crystal & space group & case & theory & result \\
\hline
ordered Hf0.5Ti0.5TaGe & I4mm & Pb substituting for Ta (Pb_Ta), 1 out of 10 & GGA-PBEsol & density of states within about 0.4 eV of the Fermi level 0.514 states/eV per atom \\
CsCl-type LiHg(2 1 0) slab & Pm-3m & - & r2SCAN meta-GGA & surface energy 0.64 J/m2 \\